DFT results

Ba3Ag2Sb4 (C2/m, no. 12) by PET-MAD-S 1.6 (machine-learned potential) → cell volume V (18 atoms) 600.6 Å³